Computed values

DFT-PBEsol predicts that ZrAl3-type Pd3Tl (space group I4/mmm) (+0.5% biaxial strain in the (110) plane) has an energy relative to the unstrained cell of 0.499 meV/atom and a mean in-plane stress, positive in tension of 1.013 GPa.